Computed values

compound	symmetry	method	L*	a* (CIELAB colour)	b*	chroma in the CIE L*a*b* colour space
cubic TiNiZn2	F-43m	DFT (r2SCAN)	74	4	-6	7
orthorhombic VCoAl	Cmcm	DFT (r2SCAN)	78	2	3	4
tetragonal HgSe	P42/mnm	r2SCAN+rVV10	61	-2	-1	2
orthorhombic YAuGa2	Cmcm	DFT (r2SCAN)	80	-1	0.00	1